Calculated properties

At the r2SCAN level, Ir4ZnAl3 [Pmmm] shows a bare conduction-electron plasma energy Ep of 5.54 eV, a minimum Drude plasma frequency over polarization directions of 5.34 eV, an energy of the lowest-lying plasmon of 23.91 eV, a solar absorptance αs (opaque) of 46 %, a daylight transmission at 10 nm thickness of 32 % and a hyperbolic bandwidth of 0.00 eV.

At the r2SCAN level, Ni3PtSi4 [Pm] shows a bare conduction-electron plasma energy Ep of 4.84 eV, a minimum Drude plasma frequency over polarization directions of 4.07 eV, an energy of the lowest-lying plasmon of 20.84 eV, a solar absorptance αs (opaque) of 48 %, a daylight transmission at 10 nm thickness of 23 % and a hyperbolic bandwidth of 0.00 eV.

At the r2SCAN level, YScPt4Al2 [P-6m2] shows a bare conduction-electron plasma energy Ep of 4.60 eV, a minimum Drude plasma frequency over polarization directions of 3.55 eV, an energy of the lowest-lying plasmon of 12.87 eV, a plasmonic FOM (−Re ε/Im ε) at 633 nm of 0.13, a solar absorptance αs (opaque) of 41 % and a daylight transmission at 10 nm thickness of 35 %.

According to r2SCAN, PdAu2Sn4 [R-3m] has a bare conduction-electron plasma energy Ep of 6.26 eV, a minimum Drude plasma frequency over polarization directions of 5.64 eV, an energy of the lowest-lying plasmon of 13.11 eV, a plasmonic FOM (−Re ε/Im ε) at 633 nm of 0.56, a solar absorptance αs (opaque) of 26 % and a daylight transmission at 10 nm thickness of 18 %.

At the r2SCAN level, NbRh5Zn4 [P4/mmm] shows a bare conduction-electron plasma energy Ep of 4.38 eV, a minimum Drude plasma frequency over polarization directions of 3.70 eV, an energy of the lowest-lying plasmon of 12.88 eV, a solar absorptance αs (opaque) of 41 %, a daylight transmission at 10 nm thickness of 23 % and a hyperbolic bandwidth of 0.00 eV.

According to r2SCAN, NbZn4 [Imma] has a bare conduction-electron plasma energy Ep of 3.39 eV, a minimum Drude plasma frequency over polarization directions of 2.75 eV, an energy of the lowest-lying plasmon of 15.05 eV, a solar absorptance αs (opaque) of 48 %, a daylight transmission at 10 nm thickness of 27 % and a hyperbolic bandwidth of 0.00 eV.

According to r2SCAN, Ca2Pd3As3 [Immm] has a bare conduction-electron plasma energy Ep of 3.16 eV, a minimum Drude plasma frequency over polarization directions of 2.15 eV, an energy of the lowest-lying plasmon of 14.62 eV, a plasmonic FOM (−Re ε/Im ε) at 633 nm of 0.02, a solar absorptance αs (opaque) of 51 % and a daylight transmission at 10 nm thickness of 38 %.

At the r2SCAN level, NiRh5Pt4 [P4/mmm] shows a bare conduction-electron plasma energy Ep of 6.28 eV, a minimum Drude plasma frequency over polarization directions of 5.17 eV, a plasmonic FOM (−Re ε/Im ε) at 633 nm of 1.1, a solar absorptance αs (opaque) of 18 %, a daylight transmission at 10 nm thickness of 14 % and a hyperbolic bandwidth of 0.00 eV.